Formula, Symmetry, Functional, Mean distance from the Sc site to its 7 nearest neighbours [Å]
Sc₂C₃N₆, "C2/m, No. 12", r²SCAN, 2.290